Nb(100)/GaSe(0001) (P6_3/mmc) interface, coincidence cell 2 / r²SCAN+rVV10 / minimum distance across the interface d_min: 2.59 Å / interface dipole: -1.35 eV
Ag6ReCl12 (R-3) / HSE06 / calculated band gap in one spin channel: 2.22 eV